First-principles data

According to r²SCAN, LiBa2CuP2 [P-6m2, hexagonal] has a r2SCAN-calculated gap in the absence of spin-orbit effects of 0.56 eV.
At the r²SCAN level, Na4TcN3 [Cc, monoclinic] shows a r2SCAN-calculated gap in the absence of spin-orbit effects of 2.06 eV.
According to r²SCAN, C10H17NO6 [P21, monoclinic] has a r2SCAN-calculated gap in the absence of spin-orbit effects of 5.07 eV.
According to r²SCAN, C12H14O4Zn [Cc] has a r2SCAN-calculated gap in the absence of spin-orbit effects of 5.14 eV.
At the r²SCAN level, IrSbS [Pca21, orthorhombic] shows a r2SCAN-calculated gap in the absence of spin-orbit effects of 1.30 eV.
At the r²SCAN level, Y(SeO4)F [C2/m, monoclinic] shows a r2SCAN-calculated gap in the absence of spin-orbit effects of 5.06 eV.
At the r²SCAN level, BaCl2·H2O [Pnma, orthorhombic] shows a r2SCAN-calculated gap in the absence of spin-orbit effects of 5.92 eV.
At the r²SCAN level, K4CdAs2 [R-3m, rhombohedral] shows a r2SCAN-calculated gap in the absence of spin-orbit effects of 1.02 eV.